| compound | space group | theory | energy above the convex hull [meV per atom] | cohesion energy [eV/atom] | DOS at E$_{F}$ [per eV per atom] | Sommerfeld constant without mass enhancement [mJ/(mol K²)] | mass density [g/cm3] |
|---|---|---|---|---|---|---|---|
| Ba$_{2}$CrH$_{6}$ | No. 225 | r2SCAN meta-GGA | 23 | 2.88 | 0.30 | 6.30 | 4.21 |